First-principles data

monolayer HfSe2 on IrO2(110) by r2SCAN+rVV10 with HSE06 band edges (remark: this method failed a lab check: a barrier's change between two contacts, against spectra) => ΦBn 0.867 eV, ΦBp 0.269 eV
Pm-3m YZn(110) on I41/amd CaCrO4(101) by r2SCAN+rVV10 with HSE06 band edges (remark: this method failed a lab check: a barrier's change between two metals on one substrate) => ΦBn 0.20 eV, ΦBp 3.36 eV
TaS2 deposited on InP(001) by r2SCAN with HSE06 band edges (remark: this method failed its lab check) => ΦBn 0.34 eV, ΦBp 0.99 eV
YPd3(100) deposited on Ca4Al6O13(100) by r2SCAN+rVV10 with HSE06 band edges (remark: this method failed a lab check: a barrier's change between two metals on one substrate) => ΦBn 0.92 eV, ΦBp 4.67 eV
Pd(001) coating on wurtzite-type BeO(10−10) by r2SCAN+rVV10 with HSE06 band edges => ΦBn 5.72 eV
Yb3Ge5 deposited on InP(110) by r2SCAN with HSE06 band edges (remark: this method failed a lab check: a barrier's change between two contacts on one III–V crystal; this method failed a lab check: a barrier's change between two nitrides or other such compounds on Si or Ge) => ΦBn 0.23 eV, ΦBp 1.11 eV
Pm-3m CuAu3(111) on P63/mmc BaAgSb(0001) by r2SCAN+rVV10 with HSE06 band edges (remark: this method failed a lab check: a barrier's change between two metals on one substrate) => ΦBn 0.84 eV, ΦBp -0.48 eV
TaAl3 deposited on GaN(000-1) by r2SCAN with HSE06 band edges (remark: this method failed its lab check) => ΦBn 1.41 eV, ΦBp 1.74 eV
Au(111) coating on scheelite-type HfGeO4(112) by r2SCAN+rVV10 with HSE06 band edges => ΦBn 3.40 eV
Pb(111) coating on wurtzite-type BeO(10−10) by r2SCAN+rVV10 with HSE06 band edges => ΦBn 4.79 eV
YZn deposited on β-Ga2O3(100) by r2SCAN with HSE06 band edges (remark: this method failed its lab check) => ΦBn 0.00 eV, ΦBp 4.18 eV
MoN(10-10) deposited on MgAl2O4(100) by r2SCAN+rVV10 with HSE06 band edges (remark: this method failed a lab check: a barrier's change between two metals on one substrate) => ΦBn 2.82 eV, ΦBp 4.45 eV